When SnCuPt₆ (P4/mmm) is calculated with r²SCAN, the energy above hull is 37 meV/atom, the cohesive energy is 5.39 eV/atom, the states at Fermi level is 0.98 per eV per atom, the unenhanced Sommerfeld coefficient is 18.48 mJ/(mol K²), the density is 18.28 g/cm³ and the formation energy with spin-orbit coupling is -0.205 eV/atom.
We ran r2SCAN+rVV10 on rock-salt AmSe and found that its energy above hull is 0.0 meV/atom, its cohesive energy is 4.77 eV/atom, its states at Fermi level is 0.28 per eV per atom, its unenhanced Sommerfeld coefficient is 1.32 mJ/(mol K²), its density is 9.91 g/cm³ and its formation energy with spin-orbit coupling is -2.064 eV/atom.
We ran r²SCAN on Co₇Mn₂Nb₃ (R3̄m) and found that its energy above hull is 162 meV/atom, its cohesive energy is 4.91 eV/atom, its states at Fermi level is 0.84 per eV per atom, its unenhanced Sommerfeld coefficient is 23.9 mJ/(mol K²) and its density is 8.51 g/cm³.
We ran r2SCAN+rVV10 on TaTlS₂ (P6₃/mmc) and found that its energy above hull is 0.0 meV/atom, its cohesive energy is 5.24 eV/atom, its states at Fermi level is 0.38 per eV per atom, its unenhanced Sommerfeld coefficient is 3.60 mJ/(mol K²), its density is 9.13 g/cm³ and its formation energy with spin-orbit coupling is -0.999 eV/atom.
When MnGdB₄ (Pbam) is calculated with r²SCAN, the energy above hull is 0.0 meV/atom, the cohesive energy is 5.95 eV/atom, the states at Fermi level is 0.21 per eV per atom, the unenhanced Sommerfeld coefficient is 2.94 mJ/(mol K²) and the density is 7.18 g/cm³.
When wurtzite indium bismuthide (InBi) is calculated with r2SCAN+rVV10, the energy above hull is 15 meV/atom, the cohesive energy is 2.62 eV/atom, the states at Fermi level is 0.02 per eV per atom, the unenhanced Sommerfeld coefficient is 0.10 mJ/(mol K²), the density is 7.11 g/cm³ and the formation energy with spin-orbit coupling is -0.010 eV/atom.
We ran r²SCAN on WNbTa₂B₄ (Amm2) and found that its energy above hull is 0.0 meV/atom, its cohesive energy is 7.65 eV/atom, its states at Fermi level is 0.27 per eV per atom, its unenhanced Sommerfeld coefficient is 5.04 mJ/(mol K²), its density is 12.84 g/cm³ and its formation energy with spin-orbit coupling is -0.759 eV/atom.
We ran r²SCAN on GaMgSc₂ (P4/mmm) and found that its energy above hull is 52 meV/atom, its cohesive energy is 3.51 eV/atom, its states at Fermi level is 0.59 per eV per atom, its unenhanced Sommerfeld coefficient is 5.60 mJ/(mol K²) and its density is 3.69 g/cm³.
When InRh₄Fe₃ (P4/mmm) is calculated with r²SCAN, the energy above hull is 18 meV/atom, the cohesive energy is 5.06 eV/atom, the states at Fermi level is 0.63 per eV per atom, the unenhanced Sommerfeld coefficient is 11.92 mJ/(mol K²) and the density is 10.14 g/cm³.
We ran r2SCAN+rVV10 on SnSr₂Sb₄ (P4̄m2) and found that its energy above hull is 63 meV/atom, its cohesive energy is 3.29 eV/atom, its states at Fermi level is 0.22 per eV per atom, its unenhanced Sommerfeld coefficient is 3.64 mJ/(mol K²), its density is 5.72 g/cm³ and its formation energy with spin-orbit coupling is -0.649 eV/atom.
When Pt₅MgSi (P4/mmm) is calculated with r²SCAN, the energy above hull is 11 meV/atom, the cohesive energy is 5.66 eV/atom, the states at Fermi level is 0.60 per eV per atom, the unenhanced Sommerfeld coefficient is 9.80 mJ/(mol K²), the density is 15.86 g/cm³ and the formation energy with spin-orbit coupling is -0.658 eV/atom.
We ran r²SCAN on CoCa₃Sr (P2₁/m) and found that its energy above hull is 103 meV/atom, its cohesive energy is 2.45 eV/atom, its states at Fermi level is 0.71 per eV per atom, its unenhanced Sommerfeld coefficient is 8.30 mJ/(mol K²) and its density is 2.30 g/cm³.
When Pa₃LiK₄Se₈ (R3̄m) is calculated with r2SCAN+rVV10, the energy above hull is 34 meV/atom, the cohesive energy is 4.56 eV/atom, the states at Fermi level is 0.41 per eV per atom, the unenhanced Sommerfeld coefficient is 15.5 mJ/(mol K²), the density is 5.33 g/cm³ and the formation energy with spin-orbit coupling is -1.591 eV/atom.
We ran r²SCAN on V2Ir9Zn (P4/mmm) and found that its energy above hull is 31 meV/atom, its cohesive energy is 6.62 eV/atom, its states at Fermi level is 0.73 per eV per atom, its unenhanced Sommerfeld coefficient is 20.6 mJ/(mol K²), its density is 18.87 g/cm³ and its formation energy with spin-orbit coupling is -0.377 eV/atom.
When Al₃InAg₄La₂ (P4̄m2) is calculated with r²SCAN, the energy above hull is 51 meV/atom, the cohesive energy is 3.63 eV/atom, the states at Fermi level is 0.62 per eV per atom, the unenhanced Sommerfeld coefficient is 14.7 mJ/(mol K²) and the density is 6.79 g/cm³.
We ran r²SCAN on InSc₅ (Amm2) and found that its energy above hull is 90 meV/atom, its cohesive energy is 3.92 eV/atom, its states at Fermi level is 0.94 per eV per atom, its unenhanced Sommerfeld coefficient is 13.26 mJ/(mol K²) and its density is 3.90 g/cm³.